First-principles data

Calculations on RuIrO4 (space group Cmmm, no. 65) (uniaxial [010] strain of +3%) with r²SCAN yield a longest distance from Ru to its first shell of neighbours of 1.989 Å and a mean transverse strain of -0.502 %.